{"formula": "AlInS3", "sg": "P6_3/mmc", "case": "(10-10) surface, 10.2 Å film", "xc": "LDA", "surface energy [J m-2]": 0.49}
{"formula": "ordered W0.5Mo0.5B3", "sg": "R3m", "case": "(01-12) surface", "xc": "r²SCAN", "surface energy [J m-2]": 3.03}
{"formula": "LaSeTeTl", "sg": "P3m1", "case": "(0001) surface", "xc": "r2SCAN+rVV10", "surface energy [J m-2]": 0.38}
{"formula": "AlNaS5Zn3", "sg": "Pmn2_1", "case": "(010) surface", "xc": "r2SCAN+rVV10", "surface energy [J m-2]": 0.40}